crystal & space group & theory & interband ε$_2$ at 3 eV & interband ε$_2$ at 5 eV \\
\hline
Zn$_2$CuPd$_3$ & P4/mmm, tetragonal & DFT-r2SCAN & 9.6 & 5.9 \\